{"formula": "PbS2", "sg": "Pa-3", "xc": "HSE06 with spin–orbit coupling", "intrinsic S at 600 K [uV/K]": 563, "intrinsic S at 900 K [uV/K]": 427}